Calculated properties

DFT-r2SCAN predicts that CaAu4Zn9 [I4/mcm] has a mean Ca Bader volume of 15.7 Å3, a mean Au Bader volume of 23.7 Å3 and a mean Zn Bader volume of 13.9 Å3.
DFT-r2SCAN gives Lu₂OsB₆ [Pbam, No. 55] a mean Lu Bader volume of 11.9 Å3, a mean Os Bader volume of 15.7 Å3 and a mean B Bader volume of 8.7 Å3.
r²SCAN+rVV10 predicts that RbNa₂Sn₂Br₇ [Imm2, No. 44] has a mean Rb Bader volume of 34.5 Å3, a mean Na Bader volume of 9.6 Å3, a mean Sn Bader volume of 22.7 Å3 and a mean Br Bader volume of 41.6 Å3.
r²SCAN+rVV10 gives K₂NaAgSe₂ [Ibam, No. 72] a mean K Bader volume of 22.6 Å3, a mean Na Bader volume of 9.4 Å3, a mean Ag Bader volume of 22.1 Å3 and a mean Se Bader volume of 41.5 Å3.